Simulation summary

DFT (r2SCAN) predicts that hexagonal Mg2SbN (space group P63/mmc, hexagonal) has a C11 of 200 GPa, a C12 of 67.8 GPa, a C13 of 11.9 GPa, a C33 of 157 GPa and a C44 of 14.6 GPa.
DFT (r2SCAN) predicts that orthorhombic V2CoPt3 (space group Cmmm, orthorhombic) has a C44 of 143 GPa, a C55 of 133 GPa and a C66 of 192 GPa.
DFT (r2SCAN) predicts that Cu2CdSiSe3S (space group Cm) has a C44 of 36.6 GPa, a C55 of 37.5 GPa, a C66 of 17.3 GPa, a C15 of -0.7 GPa, a C25 of 0.0 GPa and a C35 of -1.0 GPa.
DFT (r2SCAN) predicts that orthorhombic Sr2ScAlO5 (space group Ima2, orthorhombic) has a C11 of 188 GPa, a C12 of 70.4 GPa, a C13 of 58.5 GPa, a C22 of 238 GPa, a C23 of 85.8 GPa and a C33 of 248 GPa.
DFT (r2SCAN) gives cubic Laves phase PuAl2 a C11 of 162 GPa, a C12 of 35.3 GPa and a C44 of 48.5 GPa.
DFT (r2SCAN) gives ZnCrSnSe4 (space group Imma) a C44 of 32.8 GPa, a C55 of 35.7 GPa and a C66 of 15.6 GPa.
DFT (r2SCAN) gives orthorhombic Ba4In3Sn (space group Pmm2, orthorhombic) a C11 of 47.5 GPa, a C12 of 15.9 GPa, a C13 of 17.3 GPa, a C22 of 46.2 GPa, a C23 of 14.3 GPa and a C33 of 38.8 GPa.
DFT (r2SCAN) gives tetragonal LaIr2Zn2 (space group P4/mmm, tetragonal) a C11 of 194 GPa, a C12 of 57.7 GPa, a C13 of 117 GPa, a C33 of 242 GPa, a C44 of 20.1 GPa and a C66 of 25.1 GPa.